DFT results

When SrMn2Sb2 (P-3m1) ((0001)-plane biaxial strain: +1%) is calculated with PBEsol (remark: not the ground state), the volume is 25.1 Å³/atom.

When C24H24CuN6O8S2 (P-1) is calculated with r2SCAN+rVV10, the electron mass (at 16° from [10−1]) is 6.2 m_e and the electron mass (at 34° from [101]) is 24 m_e.